compound, space group, system, functional, remark, result
Pt4Se3SO16, Imm2, -, hybrid DFT (HSE06), -, average distance from S to its 2 nearest neighbors 1.496 Å
Y2(CN2)3, C2/m, interstitial N, hybrid DFT (HSE06), -, (−1/−3) thermodynamic transition level above the valence band edge 2.98 eV; (−1/−3) thermodynamic transition level below the conduction band edge 0.59 eV
C2BiO3, C2/m, -, TASK, doubtful, electron effective mass m* 3.48 m0
TlAsO3, P-31c, -, r2SCAN+rVV10, -, hole effective mass mh* in the (001) plane 0.90 m0; c-axis hole effective mass 0.28 m0
HgBeS2, Pna2_1, "hydrogen interstitial, in the growth that favours it most", r2SCAN with HSE06 band edges, further charges may be stable, "E_f(q = +1, EF = E_VBM) -0.05 eV; E_f(q = -1, EF = E_VBM) 4.34 eV"
Zn2BeO3, Imm2, "O vacancy, site 2b at 0 0.5 0.3, in the growth that favours it most", r2SCAN with HSE06 band edges, further charges may be stable, E_form (EF at midgap) 0.76 eV
Cu2Au8Al, C2/m, -, DFT (r2SCAN), -, partial DOS of Cu 3d states at EF per eV and Cu atom 0.11; partial DOS of Au 5d states at EF per eV and Au atom 0.077; partial DOS of Al 3p states at EF per eV and Al atom 0.37
CaAg2ZrF8, I-4, -, DFT (r2SCAN), -, position of the strongest infrared absorption band 363 cm-1; intensity of the strongest IR band 1444 km/mol; ΣI_IR 3470 km/mol; highest infrared-active longitudinal optical mode frequency 511 cm-1
KOH·4H2O, P2_1/c, -, r2SCAN+rVV10, -, elastic stiffness constant C44 10.0 GPa; elastic stiffness constant C55 9.6 GPa; elastic stiffness constant C66 7.1 GPa; elastic stiffness constant C15 -1.5 GPa; elastic stiffness constant C25 1.9 GPa; elastic stiffness constant C35 2.8 GPa
K2HfH6, P-62m, +1.5% biaxial strain in the (0001) plane, HSE06+BSE, -, binding energy of the first direct exciton 1.086 eV; optical gap (lowest bright exciton) 4.143 eV; refractive index n at 589 nm with electron-hole interaction 2.157
Fe2Pt, C2/m, -, DFT (r2SCAN), -, mean density of states in a window of roughly ±0.2 eV centred on EF 0.635 states/eV per atom; spin polarization P close to the Fermi level -56.63 %; maximum site-projected spin moment 3.059 μ_B
Fe5SiB2, I4/mcm, -, DFT (r2SCAN), -, average Bader charge of Fe 0.34 e; average Bader charge of Si -0.34 e; average Bader charge of B -0.68 e
Y6Al2ON, Fm-3m, -, DFT (r2SCAN), -, n(N 2p) per atom summed over filled states 4.1; DOS-weighted average of E − EF over occupied N 2p states -4.23 eV
GaAlB3N5, R3m, -0.75% biaxial strain in the (0001) plane, DFT (r2SCAN), -, E_strained − E_unstrained 1.799 meV atom⁻¹; average in-plane stress (tensile positive) -4.969 GPa
Sr3TiO5, I4/mcm, -, DFT (r2SCAN), -, shear modulus of elasticity 48.3 GPa; modulus of elasticity in tension 121 GPa; Poisson's ratio 0.26; volumetric mass density 4.77 g/cc; modulus of hydrostatic compression 82.6 GPa; universal elastic anisotropy index 0.14
Ca6SnO8, Fm-3m, oxygen self-interstitial, hybrid DFT (HSE06), -, (−1/−2) thermodynamic transition level above the valence band edge 4.12 eV; (−1/−2) thermodynamic transition level below the conduction band edge 0.79 eV
Pd2Ag13, P-1, -, DFT (r2SCAN), -, atomic volume 16.9 Å³/atom
YbMgTl2, Fm-3m, -, DFT (r2SCAN), -, ratio of absorption cross-section to particle volume for a small sphere suspended in water at wavelengths of 400 to 700 nm 21 μm²/μm³; ratio of absorption cross-section to particle volume for a small sphere suspended in water at wavelengths of 700 to 1350 nm 1.9 μm²/μm³
BiBO3, P21/c, -, DFT (r2SCAN), -, formation enthalpy -1.99 eV atom⁻¹
CdAlSbPo, R3m, -, r2SCAN+rVV10, -, hole effective mass mh* in the (001) plane 0.30 m0; c-axis hole effective mass 1.2 m0
CdSn0.1Si0.9P2, I-42d, configurationally random alloy, hybrid DFT (HSE06), -, calculated band-gap energy (incl. SOC) 1.96 eV
MoAl (001) surface, Fd-3m, 4.6 Å film, DFT (PBEsol), -, calculated Eg 0.00 eV
Y3Mn2Sb3O14, R-3m, -, r2SCAN+U, -, hole effective mass mh* in the (001) plane 17 m0; c-axis hole effective mass 6.1 m0
CuHgPCl, C2/m, -, r2SCAN+rVV10, -, volumetric mass density 6.20 g/cc; E_hull (compound itself excluded from the hull) 131 meV atom⁻¹; cohesive energy 2.74 eV atom⁻¹; density of states at the Fermi level 0.15 per eV per atom
SrTiO3, Imma, titanium vacancy, hybrid DFT (HSE06), "further charges may be stable; By its imaginary polar vibration the perfect crystal would distort at 0 K, and these numbers are for the undistorted form", (+2/0) thermodynamic transition level above the valence band edge 1.09 eV; (+2/0) thermodynamic transition level below the conduction band edge 2.30 eV; (0/−4) thermodynamic transition level above the valence band edge 1.18 eV; (0/−4) thermodynamic transition level below the conduction band edge 2.20 eV
TiPt5Sb, P4/mmm, -, DFT (r2SCAN), -, abs(CQ) for Sb 57.1 MHz; highest ν_NQR(Sb) 17.1 MHz
Nb3S5, P1, hole carriers, r2SCAN + spin-orbit coupling, "The undoped crystal's own electrons and holes change the coefficient by 10 μV/K or more up to 10²⁰ per cm³ at 300 K, up to 10²⁰ at 600 K and up to 10²¹ at 900 K, and the second set's often at heavier doping and lower temperature too. Those values hang on the overlap, and on giving electrons and holes the same relaxation time. r2SCAN can close a real gap. HSE06 gives these bands no gap", absolute Seebeck coefficient S(T = 300 K) at doping level N = 1e+18 cm⁻³ 6 uV/K; absolute Seebeck coefficient S(T = 300 K) at doping level N = 1e+19 cm⁻³ 13 uV/K; absolute Seebeck coefficient S(T = 300 K) at doping level N = 1e+20 cm⁻³ 64 uV/K; absolute Seebeck coefficient S(T = 300 K) at doping level N = 1e+21 cm⁻³ 30 uV/K
ScRu2Sn, Fm-3m, Mössbauer signal from 99Ru nuclei, DFT (r2SCAN), -, Ru isomer shift δ (vs. Ru metal) -0.58 mm/s; Ru Mössbauer quadrupole coupling constant e²qQ 0.00 mm/s
K2SrCeO4, P2/m, -, r2SCAN + spin-orbit coupling, -, r2SCAN Eg w/ SOC 2.40 eV
MnAg2, P4/nmm, -, optB88-vdW, not the ground state, net magnetic moment μ 1.13 μ_B/atom
PdV2S2Se4, C2/m, "nanosheet, 2 layers", r2SCAN+rVV10, -, cleavage energy 0.45 J m⁻²
RbTlGeOSeS, C2/m, -, r2SCAN+rVV10, -, energy above the convex hull 30 meV atom⁻¹; cohesive energy 3.74 eV atom⁻¹; volumetric mass density 5.11 g/cc; formation energy with SOC -1.078 eV atom⁻¹